Computed values

In0.1875Al0.8125As0.8125Sb0.1875/In0.25Al0.25Ga0.5P0.5625Sb0.4375 heterojunction, (001) orientation, at the in-plane lattice constant of InP by HSE06+SOC → electron barrier from the first layer into the second -0.0263 eV, hole barrier from the first layer into the second -0.361 eV, calculated first layer's gap 1.69 eV, calculated second layer's gap 1.30 eV
SrSnO3/PbTiO3 heterojunction, (001) orientation, at the in-plane lattice constant of AgTaO3 by a dielectric-dependent hybrid+SOC (remark: this method failed a lab check: barrier for electrons) → electron barrier from the first layer into the second -0.370 eV
CdS/ZnSe1−xTex (x = 0.625) heterojunction, (110) orientation, at the in-plane lattice constant of InP by HSE06+SOC → electron barrier from the first layer into the second 0.937 eV, hole barrier from the first layer into the second -1.19 eV, calculated first layer's gap 2.09 eV, calculated second layer's gap 1.84 eV
In0.6875Al0.3125P/In0.5Al0.5P on In0.25Ga0.75As(001) by HSE06+SOC → electron barrier from the first layer into the second -0.118 eV, hole barrier from the first layer into the second 0.0611 eV, calculated first layer's gap 2.09 eV, calculated second layer's gap 2.03 eV
InxAl1−xP (x = 0.3125)/AlxGa1−xAs (x = 0.625) heterojunction, (001) orientation, at the in-plane lattice constant of GaAs by HSE06+SOC → electron barrier from the first layer into the second 0.334 eV, hole barrier from the first layer into the second -0.465 eV, calculated first layer's gap 2.087 eV, calculated second layer's gap 1.955 eV
Hg0.0625Zn0.9375S0.5Te0.5/HgxMg1−xS (x = 0.125) heterojunction, (001) orientation, at the in-plane lattice constant of GaAs by HSE06+SOC → electron barrier from the first layer into the second -0.232 eV, hole barrier from the first layer into the second 1.713 eV, calculated first layer's gap 1.935 eV, calculated second layer's gap 3.415 eV
In0.125Ga0.875As0.375P0.625/Al0.3125Ga0.6875P on In0.0625Al0.9375P(110) by HSE06+SOC → electron barrier from the first layer into the second -0.108 eV, hole barrier from the first layer into the second 0.517 eV, calculated first layer's gap 1.791 eV, calculated second layer's gap 2.200 eV
CaSnO3/KTaO3 heterojunction, (001) orientation, at the in-plane lattice constant of CaSnO3 by a dielectric-dependent hybrid+SOC (remark: this method failed a lab check: barrier for electrons) → electron barrier from the first layer into the second -0.591 eV
ZnS0.1875Se0.25Te0.5625/Zn0.0625Cd0.9375S0.625Se0.375 heterojunction, (001) orientation, at the in-plane lattice constant of InP by HSE06+SOC → electron barrier from the first layer into the second -0.972 eV, hole barrier from the first layer into the second 0.838 eV, calculated first layer's gap 1.916 eV, calculated second layer's gap 1.782 eV
AlP1−xSbx (x = 0.1875)/InxAl1−xP (x = 0.4375) heterojunction, (001) orientation, at the in-plane lattice constant of GaAs by HSE06+SOC → electron barrier from the first layer into the second 0.259 eV, hole barrier from the first layer into the second 0.396 eV, calculated first layer's gap 1.522 eV, calculated second layer's gap 2.177 eV
GaP/Al0.875Ga0.125As0.8125P0.1875 heterojunction, (001) orientation, at the in-plane lattice constant of GaP by HSE06+SOC → electron barrier from the first layer into the second -0.478 eV, hole barrier from the first layer into the second -0.073 eV, calculated first layer's gap 2.218 eV, calculated second layer's gap 1.667 eV
BiScO3/Sr0.5Pb0.5Zr0.25Ti0.75O3 heterojunction, (001) orientation, at the in-plane lattice constant of BiScO3 by a dielectric-dependent hybrid+SOC (remark: this method failed a lab check: barrier for electrons) → electron barrier from the first layer into the second -0.766 eV
In0.9375Al0.0625As/In0.1875Al0.0625Ga0.75Sb on GaSb(001) by HSE06+SOC → electron barrier from the first layer into the second 0.780 eV, hole barrier from the first layer into the second -0.624 eV, calculated first layer's gap 0.359 eV, calculated second layer's gap 0.514 eV
SrZrO3/La0.5Bi0.5Sc0.75Lu0.25O3 heterojunction, (001) orientation, at the in-plane lattice constant of LaScO3 by a dielectric-dependent hybrid+SOC (remark: this method failed a lab check: barrier for electrons) → electron barrier from the first layer into the second -0.870 eV
Hg0.125Zn0.875Se0.3125Te0.6875/In0.8125Al0.1875P0.6875Sb0.3125 heterojunction, (110) orientation, at the in-plane lattice constant of InP by HSE06+SOC (remark: this method failed a lab check: barrier for electrons) → electron barrier from the first layer into the second -0.224 eV
In0.9375Al0.0625As0.875Sb0.125/In0.375Al0.625As0.6875Sb0.3125 on GaSb(001) by HSE06+SOC → electron barrier from the first layer into the second 0.786 eV, hole barrier from the first layer into the second 0.0403 eV, calculated first layer's gap 0.250 eV, calculated second layer's gap 1.08 eV